Simulation summary

formula; symmetry; case; method; remark; result
NiPt3; R-3m; -; DFT-r2SCAN; -; "nickel electric field gradient (V_zz) -1.37 ×10²¹ V/m²; Ni-site field-gradient asymmetry parameter 0.00; modulus of the nickel nuclear quadrupole coupling e²Qq/h 5.38 MHz; position of the highest-frequency peak in the nickel NQR spectrum 2.69 MHz"
WTa2S4Se2; P-6m2; -; r²SCAN+D3(BJ); -; mean density of states in a window of roughly ±0.2 eV centred on E_F 0.568 states/eV per atom
PbS2; #227; -; PET-OMat-S (machine-learned potential); -; heat of formation 0.03 eV atom⁻¹
TlPaVO5; C2/c; -; DFT-r2SCAN; -; saturation magnetisation μ_0M_s 0.085 T
amorphous Al40O60; -; Yb_Al, site-averaged; DFT-HSE06; "this method failed its lab check; a learned potential made the glass"; "donor level (1+/0) above E_v 0.59 eV; donor level (1+/0) below E_c 4.87 eV; acceptor level (0/1-) above E_v 4.77 eV; acceptor level (0/1-) below E_c 0.69 eV"
Sc5Ga3; #193; -; DFT-r2SCAN; -; "average QTAIM atomic volume of Sc 13.9 Å³; average QTAIM atomic volume of Ga 32.9 Å³"
MgAg2Al2; C2/m; +3.6% biaxial strain in the (001) plane, other dimensions held; DFT (LDA); -; "mean density of states in a window of roughly ±0.2 eV centred on E_F 0.259 states/eV per atom; mean in-plane stress σ_∥ (positive = tensile) 7.481 GPa"
TaV2O6; P1; -; r²SCAN+U; -; "mean net atomic charge of Ta from Bader analysis 2.98 e; mean net atomic charge of V from Bader analysis 2.10 e; mean net atomic charge of O from Bader analysis -1.19 e"
gamma-MoC; -; -; DFT-r2SCAN; without LO-TO splitting; top zone-centre optical mode 605 1/cm
SrCoMoN3; P21/c; -; r²SCAN+rVV10; -; "volumetric mass density 5.49 g/cm³; energy relative to competing phases 75 meV atom⁻¹; cohesive energy (E_coh) 5.20 eV atom⁻¹"
ScYAl2O6; #164; -; MACE-MPA-0 (machine-learned potential); -; lowest optical-branch frequency at the BZ center (negative for an imaginary mode) 120.7 1/cm
(1 1 0) CaFeSi2O6 hedenbergite surface; -; -; DFT-r2SCAN; -; surface ionization potential 3.82 eV